Computed values

At the GW (G0W0 from r2SCAN) level, KMgAs (space group P4/nmm) (start: r²SCAN) shows a calculated energy gap of 2.51 eV. At the an optimally tuned hybrid with spin-orbit coupling level, LiSbO3 (space group R3c) shows a calculated energy gap of 4.61 eV. According to DFT-HSE06, Tl₂ZnSnTe₄ (space group I-42m) has a calculated energy gap of 0.78 eV. At the DFT-PBE level, Lu3Al (space group P-62m) shows a calculated energy gap of 0.00 eV. At the HSEsol level, PdIBr (space group Pmn2₁) shows a calculated energy gap of 1.93 eV. According to DD-RSH-CAM with spin-orbit coupling, CdCN₂ (cadmium cyanamide) (space group R3m) has a calculated energy gap of 4.28 eV. At the DFT-HSE06 level, Cs₂Be₃S₄ (space group Ibam) shows a calculated energy gap of 3.94 eV. At the DFT-r2SCAN level, CeOs₂Si₂ (space group I4/mmm) shows a calculated energy gap of 0.00 eV. At the DFT-HSE06 level, orthorhombic lithium indium diselenide shows a calculated energy gap of 2.66 eV. Experimentally, LiInSe2 (Pna21) has a band gap of 2.86 eV (orthorhombic, direct). At the r2SCANh level, PbSnSe2 (space group Pmn21) shows a calculated energy gap of 1.55 eV. At the DFT-r2SCAN level, Th3IrAl3Si2 (space group P-62m) shows a calculated energy gap of 0.00 eV. At the WC level, Hf₂ZrC₂N (space group I4mm) shows a calculated energy gap of 0.00 eV. According to DFT-r2SCAN, Hf₂ZrSe₆ (space group P-3m1) (ε_biax = -1.2% in the (0001) plane) has a calculated energy gap of 0.33 eV. At the GW (G0W0 from r2SCAN) level, scheelite LuNbO4 (space group I41/a) shows a calculated energy gap of 5.85 eV. According to DFT-HSE06, CsBaAlF6 (space group F-43m) has a calculated energy gap of 9.34 eV. According to DFT-HSE06, NaLi₂Br₃ (space group Cc) has a calculated energy gap of 5.52 eV.